{"formula": "CaBiUO2", "sg": "I4mm", "xc": "r²SCAN", "total spin moment per formula unit [μB]": 1.94}
{"formula": "Rb2PtAs2", "sg": "Cmcm", "xc": "HSE", "total spin moment [μB/formula unit]": 1.23}
{"formula": "CsSbO3", "sg": "R-3", "xc": "r2SCAN+rVV10", "total spin moment [μB/formula unit]": 0.00}
{"formula": "NiInGe", "sg": "F-43m", "xc": "r²SCAN", "total magnetic moment per formula unit [μB]": 0.00}
{"formula": "MgRh2PdBi2", "sg": "Cmmm", "xc": "r²SCAN", "total magnetic moment per formula unit [μB]": 0.00}
{"formula": "Mn7Al2", "sg": "P-3m1", "xc": "DFT-LDA", "remark": "another spin order may be lower", "net magnetic moment [μB per formula unit]": 1.90}
{"formula": "ZrRuSn", "sg": "P-62m", "xc": "r²SCAN", "magnetic moment per formula unit [μB]": 0.00}
{"formula": "Mn2NiCuSb2", "sg": "R3m", "xc": "r²SCAN", "magnetic moment per formula unit [μB]": 8.99}
{"formula": "HfCuAu", "sg": "I4mm", "xc": "r²SCAN", "magnetic moment per formula unit [μB]": 0.29}
{"formula": "avogadrite (KBF4)", "sg": "Pnma", "xc": "r2SCAN+rVV10", "total spin moment [μB/formula unit]": 0.00}
{"formula": "TlAgMnSnCl6", "sg": "R3", "xc": "GGA-PBEsol", "remark": "another spin order may be lower", "total spin moment per formula unit [μB]": 5.0}
{"formula": "CaEu2H6", "sg": "P-62m", "xc": "HSE", "total spin moment [μB per formula unit]": 14.00}